Computed values

When monoclinic CrBa2Cl6 (P2_1/c) is calculated with r2SCAN+U+rVV10, the electron effective mass along a direction 10° from [001] is 14 mₑ, the me*[010] is 24 mₑ and the CB effective mass me* at 10° from the a* direction is 42 mₑ.
When NaCuPS4 (I4/mcm) is calculated with r2SCAN meta-GGA, the me* (∥ ab) is 1.7 mₑ and the effective electron mass in the c direction is 0.77 mₑ.
When triclinic GaAuI3Br (P1) is calculated with r2SCAN+rVV10, the electron m* at 8° relative to [1−10] is 0.56 mₑ, the me* (10° from c*) is 0.99 mₑ and the electron m* at 8° relative to [110] is 1.2 mₑ.
We ran r2SCAN+rVV10 on CsH2F (Pmmn) and found that its a-axis electron effective mass is 0.61 mₑ, its me*[010] is 0.88 mₑ and its effective electron mass in the c direction is 1.1 mₑ.
When monoclinic LaSr2LiTe4 (P2/m) is calculated with r2SCAN+rVV10, the me*[010] is 0.30 mₑ, the me* along [101] is 0.31 mₑ and the me* along [10−1] is 3.8 mₑ.
We ran r2SCAN meta-GGA on Y2NpPuO8 (Pmmm) and found that its a-axis electron effective mass is 2.5 mₑ, its me*[010] is 3.9 mₑ and its effective electron mass in the c direction is 4.7 mₑ.
When tetragonal VK2RbSe4 (I-42m) is calculated with r2SCAN+rVV10, the me* (∥ ab) is 1.4 mₑ and the effective electron mass in the c direction is 1.1 mₑ.
We ran r2SCAN+rVV10 on CsSmGeSe4 (P212121) and found that its me*[010] is 0.42 mₑ and its a-axis electron effective mass is 2.4 mₑ.
When Li3PmSc2S6 (C2/m) is calculated with r2SCAN meta-GGA, the me*[010] is 0.53 mₑ, the CB effective mass me* at 2° from the a* direction is 0.58 mₑ and the electron effective mass along a direction 2° from [001] is 0.76 mₑ.
We ran r2SCAN+rVV10 on monoclinic UNd2Rb2S6 (C2/m) and found that its a-axis electron effective mass is 2.1 mₑ and its me*[010] is 3.0 mₑ.
We ran r2SCAN+rVV10 on orthorhombic C7H8OS2 (Pca2_1) and found that its effective electron mass in the c direction is 2.2 mₑ, its me*[010] is 13 mₑ and its a-axis electron effective mass is 41 mₑ.
When K2LiVO4 (Cmc21) is calculated with r2SCAN meta-GGA, the effective electron mass in the c direction is 5.7 mₑ, the a-axis electron effective mass is 15 mₑ and the me*[010] is 36 mₑ.